Simulation summary

formula & symmetry & system & theory & remark & result \\
\hline
Ti$_{2}$NbCo$_{8}$Al & No. 69 & - & hybrid DFT (HSE06) & - & mean density of states in a window of roughly ±0.4 eV centred on E$_{F}$ 0.406 states/eV per atom \\
L21 TiCu$_{2}$Al & - & - & PBEsol+SOC & - & mean density of states in a window of roughly ±0.4 eV centred on E$_{F}$ 0.451 states/eV per atom \\
MoAl12 & Im-3 & Ni substituting for Al, 2.08% Ni & DFT (r2SCAN) & - & mean density of states in a window of roughly ±0.4 eV centred on E$_{F}$ 0.382 states/eV per atom \\
Mo$_{2}$NbPtSe$_{8}$ & No. 10 & pressurized to 2 GPa & hybrid DFT (HSE06) & - & mean density of states in a window of roughly ±0.4 eV centred on E$_{F}$ 0.394 states/eV per atom \\
ScHf2Fe9 & R-3m & -4.5% uniaxial strain along [0001] & DFT-PBEsol & doubtful & mean density of states in a window of roughly ±0.4 eV centred on E$_{F}$ 1.075 states/eV per atom; strain-induced change in total energy 20.45 meV/atom \\
Ta$_{3}$AlB$_{8}$ & No. 191 & Cl atom occupying a B lattice site (site 1 of 2), 12.5% Cl doping & vdW-DF-cx & doubtful: the average over energy may be far from the value at the Fermi level itself, and can even change the other way & mean density of states in a window of roughly ±0.4 eV centred on E$_{F}$ 0.276 states/eV per atom \\
CaAu$_{2}$Sn$_{2}$ & No. 12 & - & DFT (r2SCAN) & - & mean density of states in a window of roughly ±0.4 eV centred on E$_{F}$ 0.347 states/eV per atom \\
Fe$_{6}$CoSi & No. 123 & Sb atom occupying a Si lattice site, 1-in-4 replacement & DFT-PBEsol & doubtful: the average over energy may be far from the value at the Fermi level itself, and can even change the other way & mean density of states in a window of roughly ±0.4 eV centred on E$_{F}$ 0.866 states/eV per atom; spin polarization near the Fermi level -13.23 % \\